Computed values

| formula | symmetry | system | method | remark | result |
|---|---|---|---|---|---|
| orthorhombic NbRu4Al3 | No. 65 | - | PBEsol | without LO-TO splitting | highest zone-center phonon frequency 365 cm⁻¹ |
| rhombohedral Sc2PO | No. 166 | - | r2SCAN | - | nearest neighbours (Sc–O) 2.36 Å; nearest neighbours (Sc–P) 2.54 Å |
| trigonal YSc2MgPt2 | No. 164 | - | r2SCAN | - | states at the Fermi level 0.66 per eV per atom |
| Hf5Co4Zn | P4/mmm | - | r2SCAN | - | plasma frequency 2.75 eV; rms Fermi velocity 3.46 ×10⁵ m/s; resistivity times mean free path 26.4 ×10⁻¹⁶ Ω m²; lowest plasma frequency 0.79 eV; highest plasma frequency 3.32 eV; resistivity times mean free path along best axis 18.5 ×10⁻¹⁶ Ω m² |
| BaCaMgMoO6 | R3 | - | r2SCAN | - | volume 12.6 Å³ per atom |
| tetragonal Ti2Fe2RhIrAl2 (101) | No. 115 | 2 Fe termination above 2 Al | r2SCAN | - | work function 4.14 eV |
| BaCa2LaTe4 | P2/m | - | r2SCAN+rVV10 | - | electrons per atom (filled shells, Ba 5p) 6.0; band centre from the Fermi level (filled shells, Ba 5p) -14.54 eV; electrons per atom (filled shells, La 5d) 2.1; electrons per atom (filled shells, La 4f) 0.2; band centre from the Fermi level (filled shells, La 4f) -2.71 eV; electrons per atom (filled shells, Te 5s) 1.8 |
| rhombohedral Ca4HfO6 | No. 167 | - | Boltzmann equation in the hybrid HSE06 | - | share of the lattice thermal conductivity that is tunnelling between modes at 300 K by the Boltzmann equation in HSE06 33.07 %; ratio of the lattice thermal conductivity in HSE06 at 300 K in the best direction to that in the worst 1.87; lattice thermal conductivity in HSE06 at 300 K in the worst direction 1.70 W/(m K); mean width of the phonons, as a share of their frequency, in HSE06 at 300 K 5.7 %; mean lattice thermal conductivity at 300 K by the Boltzmann equation in HSE06 2.19 W/(m K) |
| tetragonal In2B2PSb3 | No. 115 | - | PET-OMat-S (machine-learned potential) | - | shear modulus (Hill average) 29.42 GPa; Young's modulus (Hill average) 76.48 GPa; elastic constant C11 98.09 GPa; elastic constant C12 35.99 GPa; elastic constant C13 51.19 GPa; elastic constant C33 102.7 GPa |
| rhombohedral Au6As2O6SeS | No. 146 | constrained to the Ag6As2O6SeS lattice | r2SCAN | - | lowest optical phonon at the zone centre (negative if imaginary) 34.08 cm⁻¹ |
| rhombohedral Ti4WV3C4 | No. 160 | - | GFN1-xTB (tight binding) | - | volume 11.2 Å³ per atom |
| monoclinic C15H17O4P | No. 4 | - | r2SCAN+rVV10 | - | hole mass (along a) 1.0 m_e; hole mass (along b) 4.1 m_e |
| Cd5TeS4 | I-4m2 | - | r2SCAN+rVV10 | - | volume 26.8 Å³ per atom |
| Cs2RbRhO2 | Pnnm | - | r2SCAN+rVV10 | - | electron mass (along b) 8.2 m_e; electron mass (along a) 44 m_e |
| trigonal Ba3As2S8 | No. 164 | under biaxial strain of -0.75% in the (0001) plane | HSE06 | - | mean electron effective mass 0.40 electron masses |
| hexagonal SnZnS2 | No. 186 | nanosheet, 3 monolayers | rVV10 | - | cleavage energy 1.11 J/m² |